With r²SCAN, we obtain for Li2ZnGeO4 (Pmn21) a one-dimensional r.m.s. amplitude of vibration of lithium atoms at 298 K of 0.102 Å, a one-dimensional r.m.s. amplitude of vibration of zinc atoms at 298 K of 0.085 Å, a one-dimensional r.m.s. amplitude of vibration of germanium atoms at 298 K of 0.070 Å and a one-dimensional r.m.s. amplitude of vibration of oxygen atoms at 298 K of 0.083 Å.

With r²SCAN, we obtain for FeRuSnTi (F-43m) a one-dimensional r.m.s. amplitude of vibration of titanium atoms at 298 K of 0.063 Å, a one-dimensional r.m.s. amplitude of vibration of iron atoms at 298 K of 0.063 Å, a one-dimensional r.m.s. amplitude of vibration of ruthenium atoms at 298 K of 0.057 Å and a one-dimensional r.m.s. amplitude of vibration of tin atoms at 298 K of 0.059 Å.

With r²SCAN, we obtain for half-Heusler CoGeV a one-dimensional r.m.s. amplitude of vibration of vanadium atoms at 298 K of 0.059 Å, a one-dimensional r.m.s. amplitude of vibration of cobalt atoms at 298 K of 0.058 Å and a one-dimensional r.m.s. amplitude of vibration of germanium atoms at 298 K of 0.061 Å.

Calculations on BaPo (Fm-3m) with r2SCAN+rVV10 yield a one-dimensional r.m.s. amplitude of vibration of barium atoms at 298 K of 0.119 Å and a one-dimensional r.m.s. amplitude of vibration of polonium atoms at 298 K of 0.119 Å.

Calculations on Cu2HgSnTeSe3 (Cm) with r2SCAN+rVV10 yield a one-dimensional r.m.s. amplitude of vibration of copper atoms at 298 K of 0.146 Å, a one-dimensional r.m.s. amplitude of vibration of mercury atoms at 298 K of 0.162 Å, a one-dimensional r.m.s. amplitude of vibration of tin atoms at 298 K of 0.112 Å, a one-dimensional r.m.s. amplitude of vibration of tellurium atoms at 298 K of 0.117 Å and a one-dimensional r.m.s. amplitude of vibration of selenium atoms at 298 K of 0.118 Å.

With r²SCAN, we obtain for Cs2KCuF6 (Fm-3m) a one-dimensional r.m.s. amplitude of vibration of cesium atoms at 298 K of 0.127 Å, a one-dimensional r.m.s. amplitude of vibration of potassium atoms at 298 K of 0.110 Å, a one-dimensional r.m.s. amplitude of vibration of copper atoms at 298 K of 0.090 Å and a one-dimensional r.m.s. amplitude of vibration of fluorine atoms at 298 K of 0.136 Å.

Calculations on TiCl3 (C2/c) with r2SCAN+U+rVV10 yield a one-dimensional r.m.s. amplitude of vibration of titanium atoms at 298 K of 0.122 Å and a one-dimensional r.m.s. amplitude of vibration of chlorine atoms at 298 K of 0.139 Å.

Calculations on CaFe2P2 (I4/mmm) with r²SCAN yield a one-dimensional r.m.s. amplitude of vibration of calcium atoms at 298 K of 0.099 Å, a one-dimensional r.m.s. amplitude of vibration of iron atoms at 298 K of 0.081 Å and a one-dimensional r.m.s. amplitude of vibration of phosphorus atoms at 298 K of 0.086 Å.

Calculations on CoAl2Si2 (C2/m) with r²SCAN yield a one-dimensional r.m.s. amplitude of vibration of cobalt atoms at 298 K of 0.066 Å, a one-dimensional r.m.s. amplitude of vibration of aluminum atoms at 298 K of 0.084 Å and a one-dimensional r.m.s. amplitude of vibration of silicon atoms at 298 K of 0.075 Å.

With r2SCAN+U, we obtain for Zn3CoO4 (Pmn21) a one-dimensional r.m.s. amplitude of vibration of zinc atoms at 298 K of 0.088 Å, a one-dimensional r.m.s. amplitude of vibration of cobalt atoms at 298 K of 0.086 Å and a one-dimensional r.m.s. amplitude of vibration of oxygen atoms at 298 K of 0.086 Å.

Calculations on MgSi23 (Pm-3n) with r²SCAN yield a one-dimensional r.m.s. amplitude of vibration of magnesium atoms at 298 K of 0.207 Å and a one-dimensional r.m.s. amplitude of vibration of silicon atoms at 298 K of 0.080 Å.

Calculations on B2 RuSc (Pm-3m) with r²SCAN yield a one-dimensional r.m.s. amplitude of vibration of scandium atoms at 298 K of 0.076 Å and a one-dimensional r.m.s. amplitude of vibration of ruthenium atoms at 298 K of 0.072 Å.

Calculations on 1:2 ordered perovskite barium nickel niobate with r2SCAN+U yield a one-dimensional r.m.s. amplitude of vibration of barium atoms at 298 K of 0.076 Å, a one-dimensional r.m.s. amplitude of vibration of nickel atoms at 298 K of 0.066 Å, a one-dimensional r.m.s. amplitude of vibration of niobium atoms at 298 K of 0.056 Å and a one-dimensional r.m.s. amplitude of vibration of oxygen atoms at 298 K of 0.082 Å.

With r²SCAN, we obtain for half-Heusler AuMgSn a one-dimensional r.m.s. amplitude of vibration of magnesium atoms at 298 K of 0.107 Å, a one-dimensional r.m.s. amplitude of vibration of gold atoms at 298 K of 0.094 Å and a one-dimensional r.m.s. amplitude of vibration of tin atoms at 298 K of 0.089 Å.

Calculations on ordered In0.25Ga0.75As (P-43m) with r2SCAN+rVV10 yield a one-dimensional r.m.s. amplitude of vibration of indium atoms at 298 K of 0.099 Å, a one-dimensional r.m.s. amplitude of vibration of gallium atoms at 298 K of 0.096 Å and a one-dimensional r.m.s. amplitude of vibration of arsenic atoms at 298 K of 0.089 Å.

With r²SCAN, we obtain for InO6ReSr2 (P2_1/c) a one-dimensional r.m.s. amplitude of vibration of strontium atoms at 298 K of 0.086 Å, a one-dimensional r.m.s. amplitude of vibration of indium atoms at 298 K of 0.060 Å, a one-dimensional r.m.s. amplitude of vibration of rhenium atoms at 298 K of 0.053 Å and a one-dimensional r.m.s. amplitude of vibration of oxygen atoms at 298 K of 0.092 Å.

With r2SCAN+rVV10, we obtain for BBa3O3Sb (P6_3/mmc) a one-dimensional r.m.s. amplitude of vibration of barium atoms at 298 K of 0.100 Å, a one-dimensional r.m.s. amplitude of vibration of antimony atoms at 298 K of 0.102 Å, a one-dimensional r.m.s. amplitude of vibration of boron atoms at 298 K of 0.088 Å and a one-dimensional r.m.s. amplitude of vibration of oxygen atoms at 298 K of 0.105 Å.